Calculations on Ca3GaN (space group Pm-3m) (compare: mixture) with PBEsol against the same mixture yield a formation energy with respect to competing phases (PBEsol) of 49 meV atom⁻¹.

Calculations on triclinic Ni7In2Si8O26 (space group P1) (compare: mixture) with PBEsol against the same mixture yield a formation energy with respect to competing phases (PBEsol) of 57 meV atom⁻¹.

Calculations on orthorhombic KBSe2 (space group Fddd) (compare: mixture) with PBEsol against the same mixture yield a formation energy with respect to competing phases (PBEsol) of 37 meV atom⁻¹.

Calculations on monoclinic K2AgF6 (space group C2/m) (compare: mixture) with PBEsol against the same mixture yield a formation energy with respect to competing phases (PBEsol) of -47 meV atom⁻¹.

Calculations on triclinic Y2Th5O13 (space group P1) (compare: mixture) with PBEsol against the same mixture yield a formation energy with respect to competing phases (PBEsol) of 61 meV atom⁻¹.

Calculations on ScCoSi2 (space group Cmcm) (compare: mixture) with PBEsol against the same mixture yield a formation energy with respect to competing phases (PBEsol) of 67 meV atom⁻¹.

Calculations on hexagonal NbNi5Ga4 (space group P63/mmc) (compare: mixture) with PBEsol against the same mixture yield a formation energy with respect to competing phases (PBEsol) of 15 meV atom⁻¹.

With PBEsol against the same mixture, we obtain for SrCu2O2 (space group I41/amd) (compare: mixture) a formation energy with respect to competing phases (PBEsol) of 25 meV atom⁻¹.

With PBEsol against the same mixture, we obtain for tetragonal Ta8HgSe (space group P4mm) (compare: mixture) a formation energy with respect to competing phases (PBEsol) of 70 meV atom⁻¹.